DFT results

r2SCAN, for one domain at 0 K predicts that CsLi2Cl3 in Imm2 has a size of the longitudinal piezoelectric coefficient d along c of 45.2 pC/N. r2SCAN, for one domain at 0 K gives Li2TiO3 in Imm2 a size of the longitudinal piezoelectric coefficient d along c of 29.5 pC/N. r2SCAN, for one domain at 0 K gives InBi2KO6 in R3, no. 146 a size of the longitudinal piezoelectric coefficient d along c of 2.5 pC/N. r2SCAN, for one domain at 0 K predicts that NbRb3O4 in Pmn21, no. 31 has a size of the longitudinal piezoelectric coefficient d along c of 45.0 pC/N.